Simulation summary

r2SCAN gives Co2Pd3Fe (Pmm2) (under uniaxial strain of -1% in the [001] direction) a net magnetic moment μ of 1.34 μB/atom.